{"formula": "BaMg3GeN4", "sg": "Cm", "xc": "DFT (r2SCAN)", "unit cell volume (18 atoms) [Å³]": 245.9}
{"formula": "BaSrHf₂O₆", "sg": "Cmmm", "xc": "SevenNet-l3i5 (machine-learned potential)", "unit cell volume (20 atoms) [Å³]": 289.8, "volume per atom [Å³]": 14.49}
{"formula": "AgGaTeSe", "sg": "I2₁2₁2₁", "xc": "r²SCAN+rVV10", "conventional cell volume [Å³]": 435.2, "number of formula units Z": 4}
{"formula": "Ti₂Se", "sg": "P6₃/mmc", "xc": "optPBE-vdW", "unit cell volume [Å³]": 107.2, "number of atoms in the cell": 6}